Calculated properties

With r2SCAN, we obtain for Ti8VSb2 (Immm) a states at Fermi level with spin-orbit coupling of 0.71 per eV per atom. With r2SCAN, we obtain for YMnFeB2 (I-4m2) a shear modulus of 93.1 GPa, a Young's modulus of 224 GPa, a Poisson ratio of 0.20, a density of 5.96 g/cm³, a hydrostatic bulk modulus of 123 GPa and a universal anisotropy index of 0.79. Calculations on Cs7Co4F15 (P21/c) with r²SCAN+U yield a computed band gap of 3.8 eV. Calculations on Cs6Dy21S34Cl (C2/m) with r²SCAN+rVV10 yield an electron mass (at 17° from [101]) of 0.57 m_e, an electron mass (along b) of 0.63 m_e and an electron mass (at 2° from [10−1]) of 0.70 m_e.